Computed values

We ran HSE on Sn3Pb3S2Te4 in No. 6 (uniaxial [100] strain of -1%) and found that its maximum first-shell bond length around tin is 3.517 angstrom.